First-principles data

We ran rev-vdW-DF2 on Zn$_{2}$Cd$_{3}$Sn$_{3}$O$_{8}$ (space group P4mm) and found that its volume of the unit cell (16 atoms) is 262.5 Å³. We ran PET-OMAD-S (machine-learned potential) on Hf$_{4}$Mo$_{2}$CN$_{5}$ (space group P-3m1) and found that its volume of the unit cell (Z = 1) is 131.0 Å³. We ran r2SCAN meta-GGA on SrAuP (space group P-6m2) and found that its volume of the unit cell (Z = 3) is 208.4 Å³. When InLiO (space group P4/mmm) is calculated with DFT (PBEsol), the volume of the unit cell (3 atoms) is 39.70 Å³. We ran PET-OMat-S (machine-learned potential) on Hg$_{3}$SeTe$_{2}$ (space group C222) and found that its volume of the unit cell is 836.3 Å³ and its number of formula units Z is 4. We ran r2SCAN-L on HfV2C2N (space group P3m1) and found that its volume of the unit cell (Z = 1) is 60.20 Å³. When B1 LaTe is calculated with PET-OMAD-S (machine-learned potential), the volume of the unit cell is 260.9 Å³, the number of atoms in the cell is 8 and the volume per atom is 32.61 Å³. We ran DFT (PBEsol) on SrAgAsS4 (space group I-4) (remark: doubtful: it relaxed to a cell whose proportions differ from the given one's by over 8%) and found that its volume of the unit cell is 384.5 Å³ and its number of atoms in the cell is 14. We ran r2SCAN meta-GGA on TaNbC (space group C2/m) and found that its volume of the unit cell is 167.5 Å³, its number of atoms in the cell is 12 and its volume per atom is 13.96 Å³. We ran HSE06 hybrid DFT on BaBi$_{2}$Al$_{2}$O$_{7}$ (space group R32) and found that its volume of the unit cell (hexagonal axes, 36 atoms) is 641.1 Å³. We ran DFT (PBEsol) on CuC$_{6}$ (space group P6/mmm) and found that its volume of the unit cell is 60.81 Å³ and its number of atoms in the cell is 7. We ran r2SCAN meta-GGA on W$_{2}$GeSi$_{3}$ (space group Pm) and found that its volume of the unit cell (12 atoms) is 166.0 Å³. We ran HISS+SOC on AuBi (space group P63/mmc) and found that its volume of the unit cell is 102.0 Å³ and its number of atoms in the cell is 4. We ran DFT-LDA on Ag$_{2}$SiSn (space group P4/mmm) and found that its volume of the unit cell is 72.10 Å³ and its number of atoms in the cell is 4. We ran DFT (PBEsol) on Mo$_{3}$Cu (space group Cmmm) and found that its volume of the unit cell (Z = 2) is 115.9 Å³. When SrAc$_{2}$HfO$_{6}$ (space group R3) is calculated with r2SCAN meta-GGA, the volume of the unit cell (hexagonal axes) is 493.2 Å³ and the number of formula units Z is 3. When BaCdAu2Zn (space group F222) is calculated with BEEF-vdW, the volume of the unit cell is 525.7 Å³ and the number of atoms in the cell is 20. We ran r2SCAN meta-GGA on antiperovskite Y$_{3}$AlC and found that its volume of the unit cell (Z = 1) is 116.7 Å³ and its volume per atom is 23.34 Å³. We ran r2SCAN+U on β-NiB$_{4}$O$_{7}$ and found that its volume of the unit cell (Z = 4) is 357.6 Å³ and its volume per atom is 7.450 Å³. When CaPdF$_{6}$ (space group R-3) is calculated with r2SCAN meta-GGA, the volume of the unit cell (hexagonal axes, Z = 3) is 340.1 Å³. When Hg$_{3}$Sn$_{3}$Se$_{4}$Te$_{2}$ (space group C2/m) is calculated with DFT (PBEsol), the volume of the unit cell (24 atoms) is 624.8 Å³. When NbPt$_{5}$Zn$_{4}$ (space group P4/mmm) is calculated with r2SCAN meta-GGA, the volume of the unit cell (10 atoms) is 145.6 Å³. When In4ZrTiSe10 (space group P1) is calculated with r2SCAN+rVV10, the volume of the unit cell is 417.4 Å³ and the number of formula units Z is 1. When CsCl-type YAs (space group Pm-3m) is calculated with DFT (PBEsol), the volume of the unit cell is 43.93 Å³, the number of formula units Z is 1 and the volume per atom is 21.97 Å³. We ran r2SCAN meta-GGA on Ba$_{4}$Am$_{3}$O$_{10}$ (space group I4/mmm) and found that its volume of the unit cell (34 atoms) is 597.4 Å³. We ran r2SCAN+rVV10 on KNaAs2Te2O12 (space group P-3) and found that its volume of the unit cell (18 atoms) is 238.1 Å³. When PtPdCo$_{4}$ (space group F-43m) is calculated with r2SCAN+rVV10, the volume of the unit cell is 294.7 Å³ and the number of atoms in the cell is 24. We ran PET-OMat-S (machine-learned potential) on Mg5CdTe6 (space group P31m) and found that its volume of the unit cell (12 atoms) is 417.9 Å³. We ran GAM on Ca$_{3}$Y (space group Cmmm) and found that its volume of the unit cell (Z = 2) is 312.5 Å³. When Ca2MgH4Sb2O10 (space group P-1) is calculated with MACE-MPA-0 (machine-learned potential), the volume of the unit cell is 233.8 Å³ and the number of formula units Z is 1. When PdPt2Bi2 (space group R-3m) is calculated with HSE06 hybrid DFT, the volume of the unit cell (hexagonal axes) is 317.6 Å³ and the number of atoms in the cell is 15. When Heusler Rh$_{2}$CuSn (space group Fm-3m) is calculated with r2SCAN0, the volume of the unit cell is 228.0 Å³, the number of formula units Z is 4 and the volume per atom is 14.25 Å³.